{"compound": "Zn₃CuS₄", "space_group": "No. 215", "method": "HSE06", "calculated band gap [eV]": 0.0}
{"compound": "Ba₃Bi₂CdO₉", "space_group": "No. 164", "method": "r²SCAN", "calculated band gap [eV]": 0.0}
{"compound": "(101)-oriented TaRh surface", "space_group": "No. 123", "system": "t_film = 4.6 Å", "method": "PBEsol", "work function [eV]": 4.8}
{"compound": "TlErSe₂", "space_group": "No. 166", "method": "HSE06", "remark": "4f levels left out", "calculated band gap [eV]": 1.6}